Calculated properties

Ti1 V2 (I4/mmm, no. 139) | r2SCAN with spin–orbit coupling | magnetic anisotropy constant K: 0.084 MJ/m³ | magnetic anisotropy ΔE: 0.012 meV per magnetic atom
Te1 Ti2 (I4/mmm, no. 139) | r2SCAN meta-GGA | bulk resistivity times mean free path along the axis where the product is largest: 13.2 ×10⁻¹⁶ Ω m²
Ni2 Ti3 W1 (P4/mmm, no. 123), (1 0 1) slab, 11.7 Å slab | r2SCAN meta-GGA | average nearest-neighbor distance ⟨d_NN⟩: 2.553 Å | extent of the slab's atomic coordinates along the surface normal: 10.39 Å | minimum atomic pair distance r_min: 2.466 Å
Ge1 Nb4 Ni1 (I422, no. 97), (3 0 1) slab, without spin polarization | r2SCAN meta-GGA | surface energy σ: 2.63 J/m2
As1 Bi1 Mg1 O5 (P-1, no. 2), electrons | HSE06 with spin–orbit coupling | S (900 K, doping 1e+18 cm⁻³): -748 μV/K | S (900 K, doping 1e+19 cm⁻³): -550 μV/K | S (900 K, doping 1e+20 cm⁻³): -352 μV/K | S (900 K, doping 1e+21 cm⁻³): -155 μV/K
C2 Nb3 (R-3c, no. 167) | r2SCAN meta-GGA | reflectance at a wavelength of 450 nm: 49 % | reflectance at a wavelength of 550 nm: 55 % | reflectance at a wavelength of 633 nm: 58 % | reflectance at a wavelength of 650 nm: 57 %
ordered BeGe0.5Si0.5As2 (I-4, no. 82) | r2SCAN meta-GGA | refractive index n_⊥ for polarisation normal to c: 3.224 | n_c: 3.224
As2 Hf1 Sr1 (R-3m, no. 166), (10-14) slab | r2SCAN+rVV10 | vacuum work function: 3.79 eV